Computed values

According to DFT (r2SCAN), MgPd2 (Immm) has a cell volume V of 92.82 Å³ and a number of formula units Z of 2.